amorphous Ge39Te61 by r2SCAN+D3 (remark: a learned potential made the glass) -> ΔE_form 0.046 eV/atom